[SCAN] HfZr2In in P4/mmm: conventional cell volume = 86.60 Å³, number of atoms in the cell = 4
[vdW-DF-cx] Sc₅Sn₃ in P6₃/mcm: conventional cell volume = 364.0 Å³, number of formula units Z = 2, volume per atom = 22.75 Å³